{"compound": "amorphous 76.7HfO2·19.7SiO2·3.6Al2O3", "method": "r²SCAN+rVV10", "remark": "a learned potential made the glass", "optical dielectric constant": 3.75, "static dielectric constant ε0": 13.9}
{"compound": "amorphous Si0.82Zr0.18O0.494N1.004", "method": "r²SCAN+rVV10", "remark": "a learned potential made the glass", "optical dielectric constant": 4.14, "static dielectric constant ε0": 10.2}